Simulation summary

1. AsC<sub>3</sub>Ti<sub>4</sub> (No. 194): r2SCAN meta-GGA reflectance (450 nm) 47 %, reflectance (550 nm) 47 %, reflectance (633 nm) 49 %, reflectance (650 nm) 50 %
2. Zr3C (Immm): r2SCAN meta-GGA energy of formation -0.5 eV/atom
3. Ac<sub>2</sub>MnNiO<sub>6</sub> (No. 12), germanium on the manganese site (Ge<sub>Mn</sub>), 1-in-4 replacement: HSE06 hybrid DFT calculated widest gap near the Fermi level 2.704 eV, calculated gap between filled and empty levels 2.704 eV, net spin moment of the cell 17 μB, largest spin moment on one atom 2.840 μB
4. As<sub>2</sub>GeLa<sub>4</sub>S (No. 10): r2SCAN+rVV10 states at the Fermi level per eV per atom of its element (S 3p) 0.009
5. YNi4In8 (I4/mmm): r2SCAN meta-GGA bulk modulus 98 GPa
6. F<sub>6</sub>HfSn (No. 225): r2SCAN meta-GGA bulk modulus 55 GPa
7. Gd<sub>2</sub>O<sub>6</sub>S (No. 15): r2SCAN meta-GGA energy above hull 0.0 meV/atom, cohesive energy 6.02 eV/atom, density 6.68 g/cm³
8. Ge<sub>2</sub>Y (No. 63): r2SCAN meta-GGA (remark: metallic, and in good metals electrons carry most of the heat) bulk over shear modulus 1.58, longitudinal sound speed 4.91 km/s, transverse sound speed 2.88 km/s, mean sound speed 3.19 km/s, Debye temperature 341 K, minimum lattice thermal conductivity 0.77 W/(m K)
9. CMnY<sub>2</sub>Zn(100) surface (No. 123), top layer YZn, then YMnC: r2SCAN meta-GGA work function 3.1 eV
10. AsLiRhY (No. 216): DFT (PBEsol) volume 16 Å³/atom
11. Ca<sub>5</sub>Po<sub>4</sub>Se (No. 71): r2SCAN + SOC valence spin splitting 0.00 meV, valence spin splitting coefficient α 0.00 eV Å, conduction spin splitting 0.00 meV, conduction spin splitting coefficient α 0.00 eV Å
12. Co<sub>3</sub>MnPt<sub>2</sub> (No. 12): r2SCAN meta-GGA (remark: doubtful) volume 13 Å³/atom
13. Gd<sub>5</sub>La<sub>3</sub>O<sub>12</sub> (No. 24), absolute temperature 600 K: r2SCAN meta-GGA lattice thermal conductivity within one 100 nm grain (a) 2.5 W/(m K), lattice thermal conductivity within one 100 nm grain (b) 2.4 W/(m K), lattice thermal conductivity within one 100 nm grain (c) 2.5 W/(m K)
14. S<sub>3</sub>Se<sub>4</sub>Ta<sub>21</sub> (No. 25): r2SCAN meta-GGA density 13.43 g/cm³, energy above competing phases 18 meV/atom, cohesive energy 7.10 eV/atom, states at Fermi level 0.61 per eV per atom
15. CaF<sub>6</sub>MgRb<sub>2</sub> (No. 225): DFT (PBEsol) bulk modulus 62 GPa
16. CsInS<sub>2</sub> (No. 140): HSE06 hybrid DFT (remark: doubtful: it includes the strain energy of another functional's geometry) energy of formation -1.0 eV/atom
17. Al<sub>3</sub>La<sub>12</sub>Zn (No. 123): r2SCAN meta-GGA states at the Fermi level per eV per atom of its element (La 5d) 1.24, states at the Fermi level per eV per atom of its element (La 4f) 0.13, states at the Fermi level per eV per atom of its element (Zn 3d) 0.012, states at the Fermi level per eV per atom of its element (Al 3p) 0.59
18. molybdenum dinitride (No. 187): DD-RSH-CAM with spin-orbit coupling calculated band gap 1.1 eV
19. ordered Al<sub>0.5</sub>Ga<sub>0.5</sub>P<sub>0.25</sub>As<sub>0.75</sub> (No. 25): MS-B86bl volume 23 Å³/atom
20. Ca11Mg9Zn4 (Cmmm): r2SCAN meta-GGA volume 29 Å³/atom
21. Ag<sub>5</sub>Ba<sub>2</sub>LaS<sub>6</sub> (No. 12), zirconium on the lanthanum site (Zr<sub>La</sub>): r2SCAN with HSE06 band edges (remark: further charges may be stable) unpaired electrons (charge +1) 0.00, unpaired electrons (charge 0) 1
22. Mn<sub>2</sub>NPd (No. 59): r2SCAN meta-GGA states at the Fermi level per eV per atom of its element (Mn 3d) 0.26, states at the Fermi level per eV per atom of its element (Pd 4d) 0.17, states at the Fermi level per eV per atom of its element (N 2p) 0.19
23. L12 FeNi<sub>3</sub>, absolute temperature 300 K: r2SCAN meta-GGA (remark: metallic, and in good metals electrons carry most of the heat; the lattice part leaves out scattering by electrons, so may be too high) electronic thermal conductivity by Wiedemann Franz at 300 K (PBEsol) 370 W/(m K), lattice thermal conductivity 31 W/(m K), isotopically pure lattice thermal conductivity 36 W/(m K), lattice thermal conductivity in 100 nm grains 23 W/(m K), lattice thermal diffusivity 8.8 mm²/s, isochoric heat capacity 3.49 MJ/(m³ K), heat capacity weighted anharmonic linewidth percent of frequency 0.50
24. amorphous Hf63Si31Al6 oxide: r2SCAN+rVV10 (remark: a learned potential made the glass) density 6.741 g/cm³, Young's modulus 109.200 GPa, mean coordination of the cations 5.390, mean bond length 1.980 Å, formation energy -3.430 eV/atom